First-principles data

Calculations on Cu2TiGa (Fm-3m) with r2SCAN+rVV10 yield a theoretical density of 7.75 g/cm^3, an energy relative to competing phases of 16 meV atom⁻¹, a cohesive energy per atom of 4.33 eV atom⁻¹ and an electronic DOS g(EF) of 0.39 per eV per atom. With r2SCAN, we obtain for MgMnPb (P4/nmm) a theoretical density of 7.20 g/cm^3, an energy relative to competing phases of 47 meV atom⁻¹, a cohesive energy per atom of 2.63 eV atom⁻¹ and an electronic DOS g(EF) of 0.39 per eV per atom.